DFT results

With r²SCAN, we obtain for Hf$_{7}$CeO$_{16}$ [P$\bar{1}$, triclinic] an avg. on-site spring constant k of Ce of 347 N/m, an avg. on-site spring constant k of Hf of 360 N/m and an avg. on-site spring constant k of O of 216 N/m. Calculations on InCrF4 [C2/c] with r²SCAN+U yield an avg. on-site spring constant k of In of 39 N/m, an avg. on-site spring constant k of Cr of 420 N/m and an avg. on-site spring constant k of F of 120 N/m. With r²SCAN+rVV10, we obtain for lithium propionate (C$_{3}$H$_{5}$LiO$_{2}$) [P2$_{1}$/c, monoclinic] an avg. on-site spring constant k of Li of 85 N/m, an avg. on-site spring constant k of H of 223 N/m, an avg. on-site spring constant k of C of 836 N/m and an avg. on-site spring constant k of O of 421 N/m. Calculations on wurtzite manganese(II) oxide [P6$_{3}$mc, hexagonal] with r²SCAN+U yield an avg. on-site spring constant k of Mn of 157 N/m and an avg. on-site spring constant k of O of 165 N/m. Calculations on KGaH4 [Pnma] with r²SCAN yield an avg. on-site spring constant k of K of 25 N/m, an avg. on-site spring constant k of Ga of 281 N/m and an avg. on-site spring constant k of H of 83 N/m. Calculations on C16H14K2N6O5 [C2] with r²SCAN+rVV10 yield an avg. on-site spring constant k of K of 43 N/m, an avg. on-site spring constant k of C of 806 N/m, an avg. on-site spring constant k of O of 434 N/m, an avg. on-site spring constant k of N of 646 N/m and an avg. on-site spring constant k of H of 232 N/m. With r²SCAN, we obtain for TaNdNaKO$_{5}$ [P4/nmm, tetragonal] an avg. on-site spring constant k of K of 30 N/m, an avg. on-site spring constant k of Na of 77 N/m, an avg. on-site spring constant k of Nd of 195 N/m, an avg. on-site spring constant k of Ta of 692 N/m and an avg. on-site spring constant k of O of 204 N/m. Calculations on SrAs$_{2}$O$_{6}$ [P6$_{3}$/mcm, hexagonal] with r²SCAN yield an avg. on-site spring constant k of Sr of 118 N/m, an avg. on-site spring constant k of As of 598 N/m and an avg. on-site spring constant k of O of 277 N/m.